GaCrMoTe4 (P3m1); r2SCAN+rVV10; volume of the conventional unit cell 1996 Å³; number of formula units Z 11; volume per atom 25.92 Å³